Calculated properties

chalcopyrite BeGeAs2
functional: r2SCAN
LTC in the direction of easiest heat flow at 300 K from the phonon Boltzmann equation at the r2SCAN level: 46.57 W/m·K

SnZnNa2O4 (Pc), temperature: 300, grain: 20
functional: r2SCAN
LTC in the direction of easiest heat flow at 300 K from the phonon Boltzmann equation at the r2SCAN level: 7.49 W/m·K
directionally averaged lattice thermal conductivity κl at 300 K for a monoisotopic composition (Peierls–Boltzmann equation, r2SCAN): 6.79 W/m·K
Γ_4ph/Γ_total of heat-carrying phonons at 300 K (r2SCAN, BTE): 8.2 %
phonon MFP at 50% of cumulative κL at 300 K from the Boltzmann transport equation with r2SCAN: 48.5 nm
a-axis lattice thermal conductivity at 300 K (r2SCAN, phonon BTE): 7.38 W/m·K
r2SCAN lattice thermal conductivity κL in the b direction at 300 K from the phonon Boltzmann equation: 5.71 W/m·K

TlSe-type InTlSe2
functional: r²SCAN+rVV10
LTC in the direction of easiest heat flow at 300 K from the phonon Boltzmann equation at the r2SCAN level: 1.49 W/m·K

MgZn2Se3 (Imm2)
functional: r²SCAN+rVV10
LTC in the direction of easiest heat flow at 300 K from the phonon Boltzmann equation at the r2SCAN level: 14.82 W/m·K